## F4 Ir1 in Fdd2
HSE results
electron effective mass along the lightest direction: 3.2 m_0
conduction-band effective mass along the heaviest axis: 6.1 m_0
density-of-states mass of conduction electrons: 2.3 m_0
effective density of states for electrons at room temperature: 8.7e+19 per cm³
valence-band hole effective mass: 15 m_0
minimum hole effective mass over all directions: 9.4 m_0